DFT results

Bi$_{2}$MgS$_{4}$ (C2/m, no. 12), at T = 300 K | DFT (r2SCAN) | upper cut-off frequency enclosing 50% of the integrated spectral thermal conductivity κ(ω) for 100 nm grains 44 cm^-1 | upper cut-off frequency enclosing 90% of the integrated spectral thermal conductivity κ(ω) for 100 nm grains 164 cm^-1
Ba$_{3}$AlAs$_{3}$ (Cmce, no. 64), at T = 300 K | r2SCAN+rVV10 | lattice thermal conductivity 1.1 W m-1 K-1 | phonon thermal conductivity of the isotopically pure crystal 1.1 W m-1 K-1 | κ$_{lat}$ (grain size 100 nm) 0.80 W m-1 K-1 | lattice thermal diffusivity 0.91 mm²/s | ρc_v 1.22 MJ/(m³ K) | anharmonic linewidth/frequency (heat-capacity-weighted, %) 2.3
K4ZnSb2 (R-3m), -2% biaxial strain in the (10-10) plane | PET-OMAD-S+D3(BJ) (machine-learned potential) | lowest optical-branch frequency at the BZ center (negative for an imaginary mode) 14.53 cm^-1
ZnTe(100)/CuInTe$_{2}$(001) interface, lattice match 2 | r2SCAN+rVV10 with HSE06 band edges (remark: not checked against measurements) | valence-band edge of ZnTe above that of CuInTe$_{2}$ -0.45 eV | conduction-band edge of ZnTe above that of CuInTe$_{2}$ 0.75 eV